* PdCu₃(110) on top of Cu(110), coincidence cell 3: r2SCAN+rVV10 interfacial work of separation 4.32 J/m2, minimum distance across the interface d_min 2.54 Å, ΔΦ (film relative to the substrate) -0.176 eV
* TiAl₃(001) on top of tetragonal BaTiO₃(110): r2SCAN+rVV10 (remark: this method failed a lab check: work of separation) interfacial work of separation 2.00 J/m2
* BeO(10-10) on top of ZnCN₂(100): r2SCAN+rVV10 interfacial work of separation 0.67 J/m2, minimum distance across the interface d_min 1.85 Å, interface dipole Δ -0.01 eV
* PtSi(100) on top of Al₄CO₄(010): r2SCAN+rVV10 (remark: this method failed a lab check: work of separation) interfacial work of separation 1.18 J/m2
* InGaP₂(100) [zincblende (110)] on top of Na₂HgO₂(110): r2SCAN+rVV10 interfacial work of separation 0.601 J/m2, minimum distance across the interface d_min 2.23 Å, interface dipole Δ 2.35 eV
* CdGeAs₂(110) on top of AlAs(110): r2SCAN+rVV10 interfacial work of separation 1.58 J/m2, closest atomic contact across the interface 2.41 Å, interface dipole Δ -0.08 eV
* Ag₂BaSnSe₄(001) on top of MgSiN₂(010): r2SCAN+rVV10 interfacial work of separation 0.99 J/m2, minimum distance across the interface d_min 2.10 Å, interface dipole Δ 0.00 eV
* YSi(010) on top of V₂GaC(0001): r2SCAN+rVV10 interfacial work of separation 2.61 J/m2, minimum distance across the interface d_min 2.50 Å, ΔΦ (film relative to the substrate) -2.41 eV
* DyH₂(111) on top of Ti₆Ge₅(011): r2SCAN+rVV10 interfacial work of separation 1.90 J/m2, minimum distance across the interface d_min 1.87 Å, ΔΦ (film relative to the substrate) -1.29 eV
* Ca₃PN(110) on top of tetragonal BaTiO₃(100), coincidence cell 2: r2SCAN+rVV10 interfacial work of separation 2.86 J/m2, minimum distance across the interface d_min 1.78 Å, interface dipole Δ -2.33 eV
* Ti(10-10) on top of DyH₂(111): r2SCAN+rVV10 interfacial work of separation 2.30 J/m2, minimum distance across the interface d_min 1.90 Å, ΔΦ (film relative to the substrate) 0.878 eV
* Si₃Ge(112) [diamond structure (110)] on top of CsBr(110): r2SCAN+rVV10 interfacial work of separation 0.32 J/m2, minimum distance across the interface d_min 2.37 Å, interface dipole Δ 2.33 eV
* Pd₂Si(0001) on top of MgBr₂(0001): r2SCAN+rVV10 (remark: this method failed a lab check: work of separation) interfacial work of separation 0.41 J/m2
* R-3m Y2C(0001) on I4/mmm NbPd3(112), fit 3: r2SCAN+rVV10 interfacial work of separation 3.28 J/m2, minimum distance across the interface d_min 2.76 Å, ΔΦ (film relative to the substrate) -0.937 eV
* Ni(111) on top of PtTe₂(0001): r2SCAN+rVV10 interfacial work of separation 1.82 J/m2, minimum distance across the interface d_min 2.58 Å, ΔΦ (film relative to the substrate) 0.715 eV
* TiN(001) bonded to Zr-terminated SrZrO₃(010): r2SCAN+rVV10 (remark: this method failed a lab check: a work of adhesion's change between two substrates) interfacial work of separation 2.43 J/m2, adhesion energy W_ad (capped at twice the metal's surface energy) 2.43 J/m2
* Ag(111) bonded to KTaO₃(110): r2SCAN+rVV10 (remark: this method failed a lab check: a work of adhesion's change between two substrates) interfacial work of separation 0.63 J/m2, adhesion energy W_ad (capped at twice the metal's surface energy) 0.63 J/m2, Young's contact angle 120 deg
* Zn₃P₂(100) on top of orthorhombic SrZrO₃(001), coincidence cell 3: r2SCAN+rVV10 interfacial work of separation 1.27 J/m2, minimum distance across the interface d_min 1.91 Å, interface dipole Δ 1.64 eV
* MgBr₂(0001) on top of CdZnTe₂(100) [zincblende (110)]: r2SCAN+rVV10 interfacial work of separation 0.157 J/m2, minimum distance across the interface d_min 3.78 Å, interface dipole Δ -0.128 eV
* NbAs₂(001) on top of VIr₃(110): r2SCAN+rVV10 interfacial work of separation 4.15 J/m2, minimum distance across the interface d_min 2.36 Å, ΔΦ (film relative to the substrate) -0.65 eV
* Pm-3m LaMg(110) on Fm-3m PtSn2(110): r2SCAN+rVV10 interfacial work of separation 2.05 J/m2, minimum distance across the interface d_min 2.75 Å, ΔΦ (film relative to the substrate) -1.11 eV
* BaTe₃(100) on top of GaAs(110), coincidence cell 4: r2SCAN+rVV10 interfacial work of separation 0.383 J/m2, minimum distance across the interface d_min 2.55 Å, interface dipole Δ -0.101 eV
* P-6m2 NbN(10-10) on P63/mmc Er(10-10), fit 4: r2SCAN+rVV10 interfacial work of separation 3.00 J/m2, minimum distance across the interface d_min 2.17 Å, ΔΦ (film relative to the substrate) 2.10 eV
* Rh(111) bonded to SnO₂(101): r2SCAN+rVV10 (remark: this method failed a lab check: a work of adhesion's change between two substrates) interfacial work of separation 2.18 J/m2, adhesion energy W_ad (capped at twice the metal's surface energy) 2.18 J/m2, Young's contact angle 100 deg